Calculated properties

formula	space group	case	method	mean-field T_N from linear-response exchange constants [K]
NiSe	P6_3/mmc	-	r2SCAN linear response, mean field	722
Ac2CuTcO6	P2_1/c	transition: Néel	r2SCAN linear response, mean field	554